| crystal | space group | functional | bulk modulus [GPa] |
|---|---|---|---|
| LuLi | No. 221 | GGA-PBEsol | 35 |
| Na₃TaSe₄ | No. 4 | r²SCAN+rVV10 | 17 |